formula & symmetry & case & theory & remark & result \\
\hline
rhombohedral Ba2CdTeO6 & R-3 & (0001)-plane biaxial strain: +1.2% & GGA-PBEsol & - & lowest optical phonon at the zone centre (negative if imaginary) 65.04 cm⁻¹; mean electronic relative permittivity 4.776; long-wavelength refractive index (mean over directions) 2.185 \\
TiTaCAs & P-3m1 & - & r²SCAN & - & resistivity times mean free path along worst axis 33.7 ×10⁻¹⁶ Ω m² \\
ZrNI/InSe heterobilayer & - & - & r²SCAN+rVV10 & - & binding energy 13.0 meV/Å²; spacing 3.63 Å; interface dipole -0.0950 eV \\
monoclinic BaInNbO5 & C2/c & - & r²SCAN & - & computed least direct gap slope with log volume -4.04 eV; hydrostatic bulk modulus 81.6 GPa \\
Cd2BeO3 & Cmc21 & at 600 K & r²SCAN & - & frequency below which heat is carried in 100 nm grains (50%) 56 cm-1; frequency below which heat is carried in 100 nm grains (90%) 387 cm-1 \\
Ca3La2Ru2 & C2/m & - & r²SCAN & - & volume 30.1 Å³ per atom \\
rhombohedral Sr2CaPd7B2 & R-3m & - & r²SCAN & - & field gradient Vzz (Sr) -1.65 ×10²¹ V/m²; field gradient's asymmetry (Sr) 0.00; quadrupole coupling size (Sr) 12.2 MHz; highest NQR line (Sr) 2.03 MHz; field gradient Vzz (Ca) 4.00 ×10²¹ V/m²; field gradient's asymmetry (Ca) 0.00 \\
rhombohedral CsBe2MoF8 & R-3 & - & HSE & - & computed band gap 4.68 eV \\
orthorhombic Na3NpO4(OH)2 & Fdd2 & - & r²SCAN & - & hole mass (along b) 5.2 m_e; hole mass (along a) 12 m_e; hole mass (along c) 41 m_e \\
Mn3CrP6Te2O24 & P1 & - & HSE & - & sizes of the largest moments within atomic spheres (Mn) 4.16 μB; sizes of the largest moments within atomic spheres (Cr) 2.41 μB \\
rhombohedral Ba2BiNbO6 & R-3 & - & r²SCAN & - & electron Frohlich coupling 2.06; electron polaron binding 146 meV; electron polaron mass 0.92 m_e; mean longitudinal polar phonon 69 meV \\
rhombohedral NbHTe2 & R3m & - & r²SCAN+rVV10 & - & energy above hull 0.0 meV/atom; cohesive energy 4.09 eV/atom; density 7.04 g/cm³; formation energy with spin-orbit coupling -0.551 eV/atom \\
tetragonal LTB & I4_1cd & holes & HSE06 + SOC & The holes are so heavy that they may hop rather than move in bands, which the calculation assumes & Seebeck coefficient at 600 K (doping 1e+18 per cm³) 796 μV/K; Seebeck coefficient at 600 K (doping 1e+19 per cm³) 597 μV/K; Seebeck coefficient at 600 K (doping 1e+20 per cm³) 398 μV/K; Seebeck coefficient at 600 K (doping 1e+21 per cm³) 195 μV/K \\
tetragonal Ti2TaFe & I4/mmm & - & GGA-PBEsol & - & formation energy -0.14 eV per atom \\
orthorhombic magnesium indium sulfide & Imma & - & HSE & - & computed least direct gap 1.98 eV \\
a-W–O (25 at.% W and 75 at.% O) & - & point defect Ti_i, site average & HSE & this method missed its lab check; a learned potential made the glass; only 1 of 6 sites gave a value & vertical level above valence band (charge +4 to +3) 3.52 eV; vertical level below conduction band (charge +4 to +3) 0.33 eV; vertical level above valence band (charge +2 to +3) 1.74 eV; vertical level below conduction band (charge +2 to +3) 2.12 eV \\